Simulation summary

rhombohedral Cu6Zn8Ge (space group R-3) by DFT (r2SCAN) => R at λ = 450 nm 61 %, R at λ = 550 nm 68 %, R at λ = 633 nm 72 %, R at λ = 650 nm 72 %
tetragonal LiGdOSe (space group P4/nmm) by DFT (r2SCAN) => conduction-band density-of-states effective mass 3.5 m_0, effective conduction band density of states (300 K) 1.6e+20 cm⁻³, energy offset of the next same-spin conduction band 0.17 eV, hole effective mass 0.75 m_0, density of states effective mass of holes 3.8 m_0, valence-band effective DOS at 300 K 1.8e+20 cm⁻³
Ni3Ru2Ir4 (space group C2/m) by DFT (r2SCAN) => lightness in the CIE L*a*b* color space 90, a* (CIELAB colour) 0.00, color parameter b* 1, colour coordinate C* (CIELAB) 1
tetragonal BaScAu (space group P4/nmm) by DFT-PBEsol => formation energy -0.5 eV per atom